With DFT (r2SCAN), we obtain for BaPd(PO4)2 [R-3, #148] (at 600 K) a cubic anharmonicity of the forces at classical thermal amplitudes as a percentage of the harmonic term of 20, a percentage share of four-phonon interactions in the scattering of heat-conducting phonons of 15 and a wave-like tunneling share of κL in percent of 18.

Calculations on ZnBeTe2 [P-4m2, #115] with r2SCAN+rVV10 yield a shear modulus of 32.2 GPa, a Young modulus of 81.2 GPa, a negative ratio of transverse to axial strain of 0.26, a density ρ of 5.43 g/cc, a bulk modulus under hydrostatic loading of 56.5 GPa and a universal elastic anisotropy index of 0.48.